r²SCAN+U+rVV10 run on K3CoBr6 (space group P21/c) finished: nearest neighbours (Co–Br) = 2.53 Å, nearest neighbours (K–Br) = 3.14 Å
DFT-LDA run on Ge5S2Te3 (space group Cm) (remark: without LO-TO splitting) finished: highest zone-center phonon = 255 cm-1